HSE06 without spin-orbit coupling, averaged at 300 K, over all directions predicts that CaHfN$_{2}$ (R$\bar{3}$m) (carriers: holes) has an average effective mass of holes in HSE06 neglecting spin–orbit interaction of 0.49 m_0.